Computed values

| Formula | Symmetry | Functional | Remark | Result |
|---|---|---|---|---|
| junction between β-(Al0.125Ga0.875)2O3 and β-Al0.75In0.25GaO3 (substrate: β-Ga2O3(010)) | - | a dielectric-dependent hybrid with spin–orbit coupling | this method failed a lab check: barrier for holes | hole barrier from the first layer into the second 0.046 eV |
| CaLa2Mg9 | R-3m | DFT (r2SCAN) | - | wavelength (dip in reflectance) 520 nm; reflectance (dip in reflectance) 63 % |